DFT results

At the r2SCAN+rVV10 level, amorphous LiNbO3 (remark: a learned potential made the glass) shows an electronic dielectric constant of 3.78 and a static relative permittivity of 16.5.